Formula; Space group; Method; Remark; Result
tetragonal Sc4TiNb4N2; No. 139; r²SCAN; -; unit cell volume (Z = 2) 363.2 Å³
monoclinic LaSe2; No. 14; GGA-PBEsol; -; "unit-cell volume 300.5 Å³; number of atoms in the cell 12"
hexagonal Zr3CuPd2Al3; No. 189; SevenNet-0 (machine-learned potential); doubtful: it relaxed to a cell whose proportions differ from the given one's by over 8%; "cell volume V 157.5 Å³; number of atoms in the cell 9"
tetragonal Ba2IrO4; No. 139; HSE06+D3; -; cell volume (Z = 2) 206.6 Å³
MoTe2; P-6m2; r2SCAN+rVV10; -; "unit cell volume 84.84 Å³; number of atoms in the cell 3"
fcc Ag; -; HSE06+D3; -; "cell volume 65.92 Å³; number of atoms in the cell 4"
21R-SiC; No. 160; SevenNet-l3i5 (machine-learned potential); -; "volume of the unit cell (hexagonal axes) 440.8 Å³; number of atoms in the cell 42; volume per atom 10.50 Å³"
MgSn2; C2/m; DFT-LDA; -; "unit cell volume 145.8 Å³; number of atoms in the cell 6; volume per atom 24.30 Å³"
TiVO4; Cm; PET-OMat-S (machine-learned potential); -; cell volume (24 atoms) 292.0 Å³
rhombohedral Mn2FeRuO6; No. 146; r2SCAN+U; -; "cell volume V (hexagonal axes) 321.9 Å³; number of atoms in the cell 30"
Li2InAlS4; I-4; r²SCAN; -; unit cell volume (16 atoms) 340.2 Å³
TiMoSi4; C2/m; GGA-PBEsol; -; unit cell volume (24 atoms) 333.8 Å³
monoclinic WReO5(OH); No. 6; r²SCAN; -; "cell volume 108.4 Å³; number of atoms in the cell 9"
Ti3Ir3GeSi2; P-62m; GGA-PBE; -; "cell volume (9 atoms) 134.7 Å³; volume per atom 14.97 Å³"
tetragonal BeMg3O4; No. 121; MS-PBEl; -; "conventional cell volume 170.9 Å³; number of atoms in the cell 16"
rhombohedral CuHPO4; No. 148; r²SCAN; -; unit cell volume (hexagonal axes, Z = 18) 1486 Å³
orthorhombic ThTe3; No. 63; r2SCAN+rVV10; -; "unit cell volume 510.2 Å³; number of atoms in the cell 16"
Sc3AsS; P21/m; PET-MAD-S 1.6 (machine-learned potential); -; unit cell volume (Z = 2) 203.7 Å³
CaPoI; P4/nmm; r2SCAN+rVV10; -; cell volume V (Z = 2) 203.9 Å³
cubic Mg3La; No. 225; GGA-PBEsol; -; cell volume V (Z = 4) 409.4 Å³
tetragonal Ca3Cu2O4F2; No. 139; r2SCAN+U; -; "cell volume 271.3 Å³; number of formula units Z 2"
cubic TiTa2Mo; No. 225; LAK; -; "volume of the unit cell 285.2 Å³; number of atoms in the cell 16"
monoclinic RbH2PO4; No. 11; r²SCAN; -; "volume of the conventional unit cell 209.3 Å³; number of atoms in the cell 16"
cubic Zn6ZrO8; No. 225; vdW-DF2; -; "unit cell volume 716.5 Å³; number of formula units Z 4"